First-principles data

| compound | symmetry | theory | remark | result | expt. |
|---|---|---|---|---|---|
| NiSn | P63/mmc | r²SCAN | - | enthalpy of formation -0.21 eV/atom | NiSn (phase not stated): formation enthalpy -62.7 kJ/mol, or -0.325 eV/atom (298 K) |
| Sr4Cu3Au | Pmm2 | r²SCAN | - | L* (CIELAB colour) 82; a* coordinate in CIELAB color space -4; colour coordinate b* 11; CIE 1976 a,b chroma 12 | - |
| Sn3SbI5Cl4 (001) | P-1 | HSE06, with the vacuum from r²SCAN+rVV10 | - | electron affinity χ of the lowest-energy surface calculated with HSE06 3.48 eV | - |
| Bi2OS2(001) with a TiAl(001) overlayer | - | r²SCAN+rVV10 with HSE06 band edges | this method failed a lab check: a barrier's change between two metals on one substrate | p-type Schottky barrier height 1.77 eV | - |